Pd5Al6 (P-3m1) by r2SCAN → net magnetic moment 0.00 μB per formula unit
MnPt2Au (I4/mmm) by r2SCAN → net magnetic moment 0.00 μB per formula unit
Ni12Si7 (R-3m) by PBE → net magnetic moment 0.00 μB per formula unit
Ti3Se (Cmcm) by r2SCAN → net magnetic moment 0.00 μB per formula unit